First-principles data

DFT (r2SCAN) run on tetragonal SrRuCuGe2 (strontium ruthenium copper germanide) (I-4m2) finished: width of hyperbolic range = 0.00 eV, mean interband ε2 from 800 to 2500 nm = 22
DFT (r2SCAN) run on orthorhombic Ba-Pd-Ga compound Ba2Pd3Ga5 (Ibam) finished: width of hyperbolic range = 0.00 eV, mean interband ε2 from 800 to 2500 nm = 48